Simulation summary

TiCuGaAs [P4/nmm] was studied in r²SCAN+rVV10, where its density ρ equals 7.09 g/cm3, its cohesive energy Ec equals 4.14 eV atom⁻¹ and its Fermi-level density of states equals 0.619 per eV per atom.

Si with 28% Ge, doped with 10^19.45 cm⁻³ Ga, grown at 700 °C was studied in HSE (25% exact exchange in Si, 33% in Ge) defect energies with mass action, where its log₁₀ of the free-hole density nh in cm⁻³ equals 19.45 and its thermodynamic supersaturation equals -0.0297 eV.

CsF [P63/mmc] was studied in DFT-r2SCAN, where its density ρ equals 4.62 g/cm3, its energy relative to competing phases equals 40 meV atom⁻¹ and its cohesive energy Ec equals 3.60 eV atom⁻¹. As measured, CsF (Fm-3m) has a density of 4.6 g/cm³ and a cohesive energy of 164.5 kcal/mol.

Within DFT-r2SCAN, MnRhP [Pnma] is found to have a theoretical band gap Eg of 0.00 eV.